1. tetragonal VZnAg2Te4 (I-4, no. 82): AM05 net magnetic moment μ 0.12 Bohr magnetons per atom